compound & symmetry & method & result \\
\hline
monoclinic InAlSe$_2$ & No. 8 & MACE-MPA-0+D3(BJ) (machine-learned potential) & unit-cell volume 441.5 Å³; number of formula units Z 4 \\
tetragonal AgRuTi$_4$ & No. 123 & DFT (LDA) & unit-cell volume 91.73 Å³; number of atoms in the cell 6 \\
monoclinic NbTa$_2$ZrSi$_2$ & No. 8 & MACE-MPA-0 (machine-learned potential) & unit-cell volume 203.7 Å³; number of formula units Z 2 \\
alpha-CeAl3 & P63/mmc & DFT (r2SCAN) & unit-cell volume (Z = 2) 169.7 Å³ \\
TaNbO5 & P2/m & PET-MAD-S 1.6 (machine-learned potential) & unit-cell volume 193.1 Å³; number of atoms in the cell 14 \\
Nb (niobium metal) & - & DFT (r2SCAN) & unit-cell volume (2 atoms) 35.92 Å³ \\
tetragonal ZnRh$_5$Mo$_4$ & No. 123 & DFT (r2SCAN) & unit-cell volume 142.7 Å³; number of formula units Z 1 \\
rhombohedral Cr$_3$Ti$_2$Si & No. 166 & DFT (r2SCAN) & unit-cell volume (hexagonal axes) 238.0 Å³; number of atoms in the cell 18 \\